DFT results

compound	space group	functional	result
PtAg2	Cmcm	r2SCAN+rVV10	volume of the conventional unit cell 194.8 Å³; number of formula units Z 4
K1 Na1 Se2 Zn1	C2/c	PET-OMat-S (machine-learned potential)	conventional cell volume (20 atoms) 580.6 Å³
In1 Pt2 Si1 Sr2	P4mm	PET-OMat-S (machine-learned potential)	cell volume V (Z = 1) 159.0 Å³
As1 Br1 Cr1 Li1	P3m1	MACE-MPA-0 (machine-learned potential)	unit-cell volume 78.97 Å³; number of atoms in the cell 4
Cd1 N1 Rh1 Sr2	P4/mmm	PBEsol	unit cell volume 110.7 Å³; number of atoms in the cell 5
B2 ErAu	-	LAK	conventional cell volume (2 atoms) 46.44 Å³
Ga1 La1 Pt2	R3̄m	r2SCAN	unit cell volume (hexagonal axes, 12 atoms) 251.1 Å³
ordered Rb₀.₅Cs₀.₂₅K₀.₂₅AgSe	C2/m	r2SCAN+SOC	unit cell volume (24 atoms) 719.7 Å³; volume per atom 29.99 Å³